DFT results

SrCaSn6 in Fm-3m, No. 225 | r²SCAN | formation energy: -0.36 eV per atom
CaHgSn in P6_3/mmc, No. 194 | r²SCAN+rVV10 | formation energy: -0.55 eV per atom
YNi2B2C in I4/mmm, No. 139 | GGA-PBEsol | formation energy: -0.56 eV per atom
UGe2 in Cmcm, no spin | r²SCAN | formation energy: -0.11 eV per atom [expt.: UGe2 (Cmmm): formation enthalpy = -0.302 eV/atom (298 K)]